DFT results

[the RPA on formation and cohesion (on r²SCAN's orbitals)] SeO₃ (Ama2, No. 40): atomisation energy per atom within the random phase approximation (RPA) = 2.84 eV atom⁻¹
[the RPA on formation and cohesion (on r²SCAN's orbitals)] ordered Sr₀.₅Ca₀.₅Pb₃ (P4/mmm, No. 123): atomisation energy per atom within the random phase approximation (RPA) = 2.99 eV atom⁻¹, E_f (RPA) = -0.355 eV atom⁻¹
[the RPA on formation and cohesion (on r²SCAN's orbitals)] TiCoPt (P4/nmm, No. 129): atomisation energy per atom within the random phase approximation (RPA) = 5.26 eV atom⁻¹
[the RPA on formation and cohesion (on r²SCAN's orbitals)] CsCl-type FeCo: atomisation energy per atom within the random phase approximation (RPA) = 4.34 eV atom⁻¹
[the RPA on formation and cohesion (on r²SCAN's orbitals)] BN (P6₃/mmc, No. 194): atomisation energy per atom within the random phase approximation (RPA) = 6.48 eV atom⁻¹, E_f (RPA) = -1.29 eV atom⁻¹ [measured: cohesive energy 6.6 eV per atom (hexagonal), formation enthalpy -1.318 eV/atom (hexagonal, 298 K)]
[the RPA on formation and cohesion (on r²SCAN's orbitals)] SrCaSi (Pnma, No. 62): atomisation energy per atom within the random phase approximation (RPA) = 3.02 eV atom⁻¹, E_f (RPA) = -0.50 eV atom⁻¹
[the RPA on formation and cohesion (on r²SCAN's orbitals)] FeAlSi (I4mm, No. 107): atomisation energy per atom within the random phase approximation (RPA) = 4.17 eV atom⁻¹, E_f (RPA) = -0.202 eV atom⁻¹